{"compound": "Ag3 As1 Se4", "space_group": "Pmn2_1, orthorhombic", "system": "shells: Ag 4d Se 4p", "method": "PBEsol-1/2 on Ag 4d and Se 4p", "excess of the least direct gap over the band gap in PBEsol-1/2 on Ag 4d and Se 4p [eV]": 0.12}